Simulation summary

SrPt3P [P4mm] by r2SCAN meta-GGA -> plasma energy 4.76 eV, root-mean-square Fermi velocity 4.98 ×10⁵ m/s, resistivity–mean free path product (ρλ) 12.7 ×10⁻¹⁶ Ω m², lowest plasma frequency ωp 4.28 eV, largest intraband plasma frequency 5.60 eV, ρλ product along the best axis 10.3 ×10⁻¹⁶ Ω m²
WPd6Cu [P4/mmm] by r2SCAN meta-GGA -> plasma energy 3.15 eV, root-mean-square Fermi velocity 3.43 ×10⁵ m/s, resistivity–mean free path product (ρλ) 20.3 ×10⁻¹⁶ Ω m², lowest plasma frequency ωp 1.89 eV, largest intraband plasma frequency 3.62 eV, ρλ product along the best axis 16.2 ×10⁻¹⁶ Ω m²
Au5In4Ge [P1] by r2SCAN meta-GGA -> plasma energy 5.16 eV, root-mean-square Fermi velocity 8.11 ×10⁵ m/s, resistivity–mean free path product (ρλ) 15.9 ×10⁻¹⁶ Ω m², lowest plasma frequency ωp 4.53 eV, largest intraband plasma frequency 5.80 eV, ρλ product along the best axis 13.2 ×10⁻¹⁶ Ω m²
Pd2PtCu3 [Cmmm] by r2SCAN meta-GGA -> plasma energy 6.09 eV, root-mean-square Fermi velocity 6.05 ×10⁵ m/s, resistivity–mean free path product (ρλ) 9.04 ×10⁻¹⁶ Ω m², lowest plasma frequency ωp 5.79 eV, largest intraband plasma frequency 6.26 eV, ρλ product along the best axis 8.08 ×10⁻¹⁶ Ω m²
Nb6Ni7 mu phase by r2SCAN meta-GGA -> plasma energy 2.06 eV, root-mean-square Fermi velocity 1.71 ×10⁵ m/s, resistivity–mean free path product (ρλ) 21.8 ×10⁻¹⁶ Ω m², lowest plasma frequency ωp 1.94 eV, largest intraband plasma frequency 2.12 eV, ρλ product along the best axis 21.0 ×10⁻¹⁶ Ω m²
LaPt2CuGa [I-4m2] by r2SCAN meta-GGA -> plasma energy 5.08 eV, root-mean-square Fermi velocity 6.59 ×10⁵ m/s, resistivity–mean free path product (ρλ) 13.0 ×10⁻¹⁶ Ω m², lowest plasma frequency ωp 4.10 eV, largest intraband plasma frequency 5.50 eV, ρλ product along the best axis 11.0 ×10⁻¹⁶ Ω m²
Fe2Ni5Pd5 [C2/m] by r2SCAN meta-GGA -> plasma energy 5.11 eV, root-mean-square Fermi velocity 4.46 ×10⁵ m/s, resistivity–mean free path product (ρλ) 11.9 ×10⁻¹⁶ Ω m², lowest plasma frequency ωp 4.96 eV, largest intraband plasma frequency 5.23 eV, ρλ product along the best axis 10.4 ×10⁻¹⁶ Ω m²
MgPdCuAu [Pmmm] by r2SCAN meta-GGA -> plasma energy 5.71 eV, root-mean-square Fermi velocity 9.84 ×10⁵ m/s, resistivity–mean free path product (ρλ) 15.8 ×10⁻¹⁶ Ω m², lowest plasma frequency ωp 4.70 eV, largest intraband plasma frequency 6.24 eV, ρλ product along the best axis 13.3 ×10⁻¹⁶ Ω m²
EuPdGe3 [I4mm] by r2SCAN meta-GGA -> plasma energy 4.06 eV, root-mean-square Fermi velocity 5.81 ×10⁵ m/s, resistivity–mean free path product (ρλ) 18.7 ×10⁻¹⁶ Ω m², lowest plasma frequency ωp 2.82 eV, largest intraband plasma frequency 4.55 eV, ρλ product along the best axis 15.5 ×10⁻¹⁶ Ω m²
Y4Te3S [Cmmm] by r²SCAN+rVV10 -> plasma energy 2.45 eV, root-mean-square Fermi velocity 4.14 ×10⁵ m/s, resistivity–mean free path product (ρλ) 36.9 ×10⁻¹⁶ Ω m², lowest plasma frequency ωp 1.73 eV, largest intraband plasma frequency 3.28 eV, ρλ product along the best axis 22.8 ×10⁻¹⁶ Ω m²
DyMg2Cu9 [P63/mmc] by r2SCAN meta-GGA -> plasma energy 4.53 eV, root-mean-square Fermi velocity 5.23 ×10⁵ m/s, resistivity–mean free path product (ρλ) 13.7 ×10⁻¹⁶ Ω m², lowest plasma frequency ωp 3.49 eV, largest intraband plasma frequency 6.11 eV, ρλ product along the best axis 8.06 ×10⁻¹⁶ Ω m²
Ca3Ag4 [R-3] by r2SCAN meta-GGA -> plasma energy 3.68 eV, root-mean-square Fermi velocity 5.51 ×10⁵ m/s, resistivity–mean free path product (ρλ) 21.4 ×10⁻¹⁶ Ω m², lowest plasma frequency ωp 3.62 eV, largest intraband plasma frequency 3.71 eV, ρλ product along the best axis 21.2 ×10⁻¹⁶ Ω m²
La4Sb2AsS [P2/m] by r²SCAN+rVV10 -> plasma energy 3.15 eV, root-mean-square Fermi velocity 6.39 ×10⁵ m/s, resistivity–mean free path product (ρλ) 31.8 ×10⁻¹⁶ Ω m², lowest plasma frequency ωp 3.10 eV, largest intraband plasma frequency 3.20 eV, ρλ product along the best axis 30.7 ×10⁻¹⁶ Ω m²
La4SnAsSe2 [P2/m] by r²SCAN+rVV10 -> plasma energy 3.12 eV, root-mean-square Fermi velocity 6.19 ×10⁵ m/s, resistivity–mean free path product (ρλ) 31.3 ×10⁻¹⁶ Ω m², lowest plasma frequency ωp 3.09 eV, largest intraband plasma frequency 3.17 eV, ρλ product along the best axis 31.1 ×10⁻¹⁶ Ω m²
YNi4P2 [R-3m] by r2SCAN meta-GGA -> plasma energy 4.52 eV, root-mean-square Fermi velocity 4.14 ×10⁵ m/s, resistivity–mean free path product (ρλ) 10.7 ×10⁻¹⁶ Ω m², lowest plasma frequency ωp 2.43 eV, largest intraband plasma frequency 5.26 eV, ρλ product along the best axis 8.13 ×10⁻¹⁶ Ω m²
Ca2PdAuAl4 [Amm2] by r2SCAN meta-GGA -> plasma energy 4.64 eV, root-mean-square Fermi velocity 6.87 ×10⁵ m/s, resistivity–mean free path product (ρλ) 16.7 ×10⁻¹⁶ Ω m², lowest plasma frequency ωp 4.11 eV, largest intraband plasma frequency 5.24 eV, ρλ product along the best axis 14.0 ×10⁻¹⁶ Ω m²